Crystal	Space group	System	Theory	Remark	Result
SnSiGe2	Pm	-	BEEF-vdW	-	calculated highest occupied to lowest unoccupied eigenvalue gap 0.000 eV
type-II clathrate Si	-	-	r2SCAN meta-GGA	-	occupation n_3p per Si atom 2.8; centroid of the occupied Si 3p PDOS (E_VBM = 0) -2.70 eV
amorphous Te50S45As5	-	-	r2SCAN+rVV10	a learned potential made the glass; its conductivities tend to be high	minimum thermal conductivity κ_min at room temperature from the Cahill model 0.25 W/m·K; high-temperature limit of the Cahill-Pohl minimum thermal conductivity 0.25 W/m·K; longitudinal acoustic (LA) sound velocity vLA 2.20 km/s; shear wave velocity 1.17 km/s
C2/m MgMoO4(110) on P-4m2 AlGaAs2(100) [zincblende (110)]	-	-	r2SCAN+rVV10 with HSE06 band edges	-	VBO (MgMoO4 − AlGaAs2) -4.26 eV; CBO (MgMoO4 − AlGaAs2) -0.90 eV
double perovskite Bi2FeCrO6	-	-	r2SCAN+U	-	bulk elastic modulus 125 GPa
CuBS2	I-42d	-	r2SCAN meta-GGA	-	κL along a at room temperature (BTE, r2SCAN) 11.00 W/m·K; lattice thermal conductivity along the b axis at room temperature (BTE, r2SCAN) 11.00 W/m·K; lattice thermal conductivity along the c axis at room temperature (BTE, r2SCAN) 12.84 W/m·K; phonon mean-free-path at a normalised accumulated thermal conductivity of 0.5 at room temperature (Peierls–Boltzmann equation, r²SCAN) 224.5 nm; isotopically pure average lattice thermal conductivity at room temperature (r2SCAN, BTE) 11.78 W/m·K; four-phonon scattering rate of heat-carrying phonons normalized to their total rate at room temperature (Boltzmann equation, r2SCAN functional) 8.0 %
KFeSiO4	P63	-	r2SCAN+U	-	density ρ 2.89 g/cm3
BiSnSbO6	P312	Ho on Bi's site, in the growth that favours it most	r2SCAN with HSE06 band edges	-	defect formation energy E^f for a mid-gap Fermi level 0.14 eV
HfTa3C4	P2/c	neutral vacant C site, C-rich	r2SCAN meta-GGA	-	formation enthalpy 0.7 eV
La6NbO12	R-3	-	r2SCAN meta-GGA	-	density ρ 6.08 g/cm3; formation energy ΔEcp relative to the most competing phases 51 meV atom⁻¹; atomisation energy per atom 6.86 eV per atom; DOS at the Fermi level 0.52 per eV per atom
Ti3NbN4	Pm-3m	Nb 3d photoelectron line, reference: niobium, in space group 229	r2SCAN meta-GGA	-	EB referred to the Fermi level 204.31 eV; core-level shift 2.01 eV; initial-state CLS 2.14 eV; core-level shift due to final-state effects -0.12 eV
Hg3NpSe2Cl6	C2/m	-	r2SCAN+U	-	⟨q_Bader⟩(Hg) 0.59 e; ⟨q_Bader⟩(Np) 2.35 e; ⟨q_Bader⟩(Se) -0.15 e; ⟨q_Bader⟩(Cl) -0.64 e
Y2CoNi	P2_1/m	-	r2SCAN meta-GGA	-	bulk elastic modulus 71 GPa
CaGa2N2	R-3m	-	strained cells' stresses (r2SCAN)	-	longitudinal modulus CL as entered in AMSET 268 GPa
SrCuV2O7	Pnma	-	r2SCAN+U	-	magnetic ordering temperature in the mean-field approximation 3.6 K; Curie-Weiss temperature θCW 3.6 K; energy span of the magnon dispersion 3.4 meV; magnon stiffness constant D 2.9 meV Å²; micromagnetic exchange constant 0.01 pJ/m
Mg2MnTaO6	P1	-	r2SCAN+U	-	vib. free energy (50 K) 71 meV atom⁻¹; vib. free energy (100 K) 70 meV atom⁻¹; vib. free energy (200 K) 63 meV atom⁻¹; vib. free energy (298 K) 49 meV atom⁻¹; vib. free energy (600 K) -28 meV atom⁻¹; vib. free energy (1000 K) -185 meV atom⁻¹
SrCr2Sb2	P-3m1	-	PET-OMat-S (machine-learned potential)	-	lowest Γ-point phonon frequency excluding acoustic modes (imaginary reported as negative) 65.61 cm^-1
C9H11ClN4	P-1	-	r2SCAN+rVV10	-	bulk elastic modulus 11 GPa
CuAuCl4	C2/c	-	r2SCAN+rVV10	-	effective hole mass along a direction tilted 9° from the normal to the b–c plane 2.6 m₀; effective mass of holes in the b direction 6.2 m₀; hole band mass in a direction inclined at 9° to [001] 7.0 m₀
Sr3CaRhO6(02-21) slab	R-3c	terminated by O (out of SrCaO2) over O and Sr, from the bulk band edges	HSE06 hybrid DFT	-	VBM depth below vacuum 5.3 eV
LiCaSi2	Pnma	-	r2SCAN meta-GGA	-	single-crystal elastic constant C44 37.0 GPa; single-crystal elastic constant C55 34.4 GPa; single-crystal elastic constant C66 45.4 GPa
Sr2Ge3	Cmcm	-	r2SCAN meta-GGA	-	R(450 nm) 41 %; R(550 nm) 36 %; R(633 nm) 42 %; R(650 nm) 42 %
C15 Laves phase BaPd2(100) slab	Fd-3m	terminated by 2 Pd over Ba	r2SCAN meta-GGA	-	work function φ 3.3 eV
BaCaC2O6	P21/m	-	HSE06 hybrid DFT	-	calculated band gap 6.7 eV